[PET-OMat-S (machine-learned potential)] Co2La3 in No. 148: cell volume (hexagonal axes) = 1115 Å³, number of formula units Z = 9, volume per atom = 24.78 Å³
[DFT-PBEsol] CdBa3O4 in No. 38: cell volume = 313.0 Å³, number of formula units Z = 2, volume per atom = 19.56 Å³